First-principles data

C15H10Br2O (P-1) | r2SCAN+rVV10 | average Bader volume per C atom 11.0 Å^3 | average Bader volume per H atom 5.9 Å^3 | average Bader volume per O atom 16.3 Å^3 | average Bader volume per Br atom 36.4 Å^3
Rh2SiSb (Pmn21) | DFT-r2SCAN | average Bader volume per Rh atom 17.1 Å^3 | average Bader volume per Si atom 12.6 Å^3 | average Bader volume per Sb atom 18.1 Å^3
yttrium indium selenide (YInSe3) (R3m) | r2SCAN+rVV10 | average Bader volume per Y atom 15.2 Å^3 | average Bader volume per In atom 21.1 Å^3 | average Bader volume per Se atom 36.1 Å^3
Sr3Ni2As3 (Cmcm) | DFT-r2SCAN | average Bader volume per Sr atom 19.3 Å^3 | average Bader volume per Ni atom 18.7 Å^3 | average Bader volume per As atom 29.6 Å^3
C8H7IO (Cc) | r2SCAN+rVV10 | average Bader volume per C atom 10.2 Å^3 | average Bader volume per H atom 6.3 Å^3 | average Bader volume per O atom 18.5 Å^3 | average Bader volume per I atom 45.5 Å^3
Pt(SeO3)2 (Pa-3) | DFT-r2SCAN | average Bader volume per Pt atom 12.2 Å^3 | average Bader volume per Se atom 15.8 Å^3 | average Bader volume per O atom 13.6 Å^3
ZrNi6Zn5 (P2/m) | DFT-r2SCAN | average Bader volume per Zr atom 12.4 Å^3 | average Bader volume per Ni atom 12.8 Å^3 | average Bader volume per Zn atom 11.8 Å^3
cesium thallium neptunium selenide (Cs3TlNp2Se6) (C2/m) | r2SCAN+rVV10 | average Bader volume per Cs atom 38.6 Å^3 | average Bader volume per Tl atom 31.9 Å^3 | average Bader volume per Np atom 21.1 Å^3 | average Bader volume per Se atom 37.1 Å^3